Au3F8 [P21/c] by r2SCAN+rVV10 shifted to the HSE06 gap → static refractive index n(0) 1.88, high-frequency dielectric constant 3.54, n at 589 nm 1.95, double refraction at long wavelengths 0.336, birefringence at a wavelength of 589 nm 0.391, Abbe coefficient 14
Zn4SSe3 [P3m1], -1.5% biaxial strain in the (0001) plane, other dimensions held by r2SCAN (remark: without LO-TO splitting) → ω_max(Γ) 326 cm⁻¹
Pd8AgSb2 [Immm, orthorhombic] by r2SCAN → Pd 4d electron count per atom (filled states) 9.4, centre of gravity of the occupied Pd 4d states with respect to the Fermi energy -2.75 eV, Ag 4d electron count per atom (filled states) 9.8, centre of gravity of the occupied Ag 4d states with respect to the Fermi energy -4.25 eV, Sb 5s electron count per atom (filled states) 1.5, centre of gravity of the occupied Sb 5s states with respect to the Fermi energy -10.38 eV
Mn4As3P [Pmm2] by r2SCAN → modulus of elasticity in shear 47.3 GPa, Young's modulus E 116 GPa, Poisson ratio (ν) 0.23, D_calc 5.90 g/cm3, bulk modulus B 70.4 GPa, universal anisotropy index (5G_V/GR + KV/KR − 6) 0.31
ThGa2 [I41/amd, tetragonal], negative charge carriers (e⁻) by HSE06+SOC → peak thermoelectric power factor per relaxation time at 300 K 69 ×10¹⁰ W/(m K² s), peak thermoelectric power factor per relaxation time at 600 K 140 ×10¹⁰ W/(m K² s), peak thermoelectric power factor per relaxation time at 900 K 160 ×10¹⁰ W/(m K² s)
Ca2ScAg3 [P4/mmm, tetragonal] by r2SCAN → ε2 at 0.5 eV excluding the intraband (Drude) term 95, ε2 at 0.75 eV excluding the intraband (Drude) term 35, ε2 at 1 eV excluding the intraband (Drude) term 14, ε2 at 1.25 eV excluding the intraband (Drude) term 9.0, ε2 at 1.5 eV excluding the intraband (Drude) term 8.8, ε2 at 2 eV excluding the intraband (Drude) term 7.1
HfTiN [Pmn21, orthorhombic] by r2SCAN → ħω_p 3.68 eV, root mean square (RMS) electron velocity on the Fermi surface 4.01 ×10⁵ m/s, ρ·λ 15.0 ×10⁻¹⁶ Ω m², minimum plasma frequency 2.88 eV, Drude plasma energy (maximum over directions) 4.73 eV, resistivity–mean free path product along the best axis 9.16 ×10⁻¹⁶ Ω m²
La3Au3Sb4 [I-43d], (211) surface, ending in Sb over La, from the bulk band edges by r2SCAN+rVV10 → surface ionization potential (IP) 4.2 eV
C15H18N2O4S [P-1] by r2SCAN+rVV10 → volume per atom 9 Å^3/atom
EuSrSb2As2 [Pm, monoclinic] by PBEsol (remark: doubtful) → DOS spin polarization near EF 65.70 %
La6Sb5P [C2/m, monoclinic] by r2SCAN+rVV10 → modulus of elasticity in shear 35.0 GPa, Young's modulus E 87.9 GPa, Poisson ratio (ν) 0.25, D_calc 6.07 g/cm3, bulk modulus B 59.6 GPa, universal anisotropy index (5G_V/GR + KV/KR − 6) 1.3
InCuO [Cmme, orthorhombic] by optB88-vdW → volume per atom 18 Å^3/atom
Al3Sc(111) on LaOCl(001) (matlockite structure) by r2SCAN+rVV10 (remark: this method failed a lab check: a work of adhesion's change between two substrates) → separation work 0.330 J m-2, adhesion work (no more than twice the surface energy of the metal) 0.326 J m-2, Young–Dupré contact angle 142 °
amorphous In87Ge13 oxide by r2SCAN+rVV10 (remark: a learned potential made the glass) → amorphous limit of thermal conductivity (Cahill–Pohl) at 300 K 0.88 W/m·K, high-T Cahill-Watson-Pohl minimum thermal conductivity 0.97 W/m·K, vL 4.93 km s⁻¹, vT 2.44 km s⁻¹
Ba5Bi3F [I4/mcm, tetragonal] by r2SCAN+rVV10 → dν/dP of the highest-wavenumber mode 11.4 cm-1/GPa, Grüneisen constant of the highest-frequency vibration 1.35, smallest Gruneisen parameter of phonon modes at 50 cm-1 and above 0.2, bulk modulus (K) 28 GPa
Ba2SrIrO6 [C2/m] by r2SCAN → dν/dP of the highest-wavenumber mode 7.2 cm-1/GPa, Grüneisen constant of the highest-frequency vibration 1.07, smallest Gruneisen parameter of phonon modes at 50 cm-1 and above 0.23, bulk modulus (K) 113 GPa
K3ZrIr2O9 [P63/mmc, hexagonal] by r2SCAN → Ir–O nearest-neighbor distance 1.91 Å, Zr–O nearest-neighbor distance 2.08 Å, K–O nearest-neighbor distance 2.84 Å
ordered Mg0.75Zn0.25O [Cm, monoclinic], Co(Mg) center, lattice site 2a (0.25 0 0.92), growth environment most favourable for its incorporation by r2SCAN with HSE06 band edges → formation energy (charge +2, Fermi level at VBM) -2.25 eV, formation energy (charge +1, Fermi level at VBM) -1.86 eV, formation energy (charge 0, Fermi level at VBM) 0.10 eV
indium vanadate-I, Pb(In) center (site 1 of 2), sublattice concentration 1/4 by LDA → calculated largest Eg near the Fermi energy 1.673 eV, calculated ε(lowest unoccupied) − ε(highest occupied) 0.160 eV
scandium dioxide (ScO2) [I41/amd, tetragonal] by LDA → DOS within ~0.2 eV of EF 1.476 states/eV per atom, total energy with respect to the C2/m structure 527.0 meV/atom
C12H8CoN4 [C2/c] by r2SCAN+rVV10 → band-gap shift per unit pressure -9.3 meV/GPa, calculated bandgap volume deformation potential αV 0.08 eV, calculated volume deformation potential of the minimum direct band gap 0.23 eV, logarithmic derivative of the magnetic moment with respect to volume 0.02, bulk modulus B 8.7 GPa
Fe5Co4Pd (101) [P4/m, tetragonal], 10.4 Å slab by HSE06 → WF 3.9 eV
La2PdPtO6 [C2/m, monoclinic] by r2SCAN → modulus of elasticity in shear 39.3 GPa, Young's modulus E 109 GPa, Poisson ratio (ν) 0.38, D_calc 8.27 g/cm3, bulk modulus B 149 GPa, universal anisotropy index (5G_V/GR + KV/KR − 6) 3.7
CaPuCl6 [R-3, rhombohedral] by r2SCAN+U → mean atoms-in-molecules (AIM) basin volume for Ca 13.5 Å³, mean atoms-in-molecules (AIM) basin volume for Pu 18.1 Å³, mean atoms-in-molecules (AIM) basin volume for Cl 33.3 Å³
MgAg2Al2 [C2/m, monoclinic] by EAM (force field) (remark: doubtful: it relaxed to a cell whose proportions differ from the given one's by over 8%) → minimum optical phonon frequency ω_min at the Γ point (imaginary modes negative) 24.26 cm⁻¹
LaCu3 [Pmmn, orthorhombic] by r2SCAN → width of the hyperbolic region 0.00 eV, ⟨ε2^inter⟩ (800–2500 nm) 49
Y3Rh8Sn [R3m] by r2SCAN → main component Vzz of the EFG tensor at Sn -0.70 ×10²¹ V/m², asymmetry parameter η of the Sn EFG tensor 0.00
2D heterostructure ZrSSe/PtTe2 by r2SCAN+rVV10 (remark: unreliable, as it has next to no gap) → binding energy Eb 14.9 meV Å⁻², interfacial distance 3.51 Å, potential step due to the interface dipole 0.399 eV
KP4N7 [Pnma], at 300 K by r2SCAN → median free path of the heat carriers 46 nm, median group speed of heat-conducting phonon modes 4.0 km s⁻¹, τ_median of heat-conducting phonons 12 ps
SrVO2(SeO3)F [Pbca, orthorhombic] by r2SCAN → electron DOS mass mde 33 m₀, conduction-band effective DOS at 300 K 4.7e+21 cm^-3, energy distance from the lowest conduction band to the next 0.00 eV, mh* 3.6 m₀, DOS effective mass m*_DOS (holes) 3.2 m₀, valence-band effective DOS at 300 K 1.4e+20 cm^-3
Ca2As2Te [I4/mmm, tetragonal] by HSE06 → calculated fundamental gap including spin–orbit effects 0.00 eV
Ca2NF [Fd-3m] by r2SCAN → highest LO frequency of the IR-active modes 568 cm⁻¹